Computed values

| Formula | Space group | Method | Result |
|---|---|---|---|
| PbBi<sub>6</sub>PtI<sub>12</sub> | R-3 | r2SCAN+rVV10 shifted to the HSE06 gap | refractive index at 589 nm (across c) 3.77; refractive index at 589 nm (along c) 3.51 |
| CaMg<sub>9</sub>Ag<sub>3</sub> | C2/m | r²SCAN | interband ε2 (3 eV) 5.8; interband ε2 (5 eV) 1.8 |
| YRh<sub>5</sub>Sn<sub>2</sub> | Immm | r²SCAN | magnetisation 0.064 T; spin polarisation at Fermi level -11 % |
| trigonal BaMg<sub>2</sub>Bi<sub>2</sub>(0001)/orthorhombic ruthenium diphosphide (101) heterojunction | - | r2SCAN+rVV10 with HSE06 band edges | conduction offset (film less substrate) -0.03 eV |